Calculated properties

According to r²SCAN, Al2 Cu9 Y3 (No. 71) has a unit cell volume (28 atoms) of 446.3 Å³.